{"compound": "Al₃Fe₈", "space_group": "R3̄m, No. 166", "method": "PBEsol", "unit cell volume (hexagonal axes) [Å³]": 745.8, "number of atoms in the cell": 66}
{"compound": "AuRh", "space_group": "Fddd, No. 70", "method": "HSE06", "remark": "doubtful", "unit cell volume (Z = 8) [Å³]": 250.6}
{"compound": "SnMgO2", "space_group": "P4/nmm", "method": "PBE+D3(BJ)", "unit cell volume (8 atoms) [Å³]": 115.6}
{"compound": "SbNH3Cl5", "space_group": "P1", "method": "r²SCAN+D4", "unit cell volume [Å³]": 218.1, "number of formula units Z": 1}